DFT results

WZ gallium arsenide by r²SCAN → unit cell volume (Z = 2) 90.99 Å³
Pd4Co4Si3Ge (Pm, monoclinic) by PBEsol → cell volume 148.1 Å³, number of atoms in the cell 12
TiHfSi4 (F222, orthorhombic) by PBE → volume of the conventional unit cell 366.4 Å³, number of formula units Z 4
CsLiZnTe2 (I-4m2, tetragonal) by r²SCAN → volume of the conventional unit cell (Z = 2) 316.0 Å³
PdPS (palladium phosphide sulfide) (P213, cubic) by PBEsol → unit cell volume (Z = 4) 193.9 Å³
parkerite-type Ni3Bi2S2 by PBE → cell volume 525.0 Å³, number of formula units Z 4
Al3C (R-3m) by PET-OMat-S (machine-learned potential) → conventional cell volume (hexagonal axes, Z = 3) 163.4 Å³
CsRbAsBr5 (Imm2) by r²SCAN → unit cell volume (Z = 2) 619.1 Å³